Within r2SCAN meta-GGA, Mn2TaSe4 [P-1, #2] is found to have a spin polarisation at Fermi level of 95 %. V4FeGa [C2/m] was studied in r2SCAN meta-GGA, where its bulk modulus equals 162 GPa.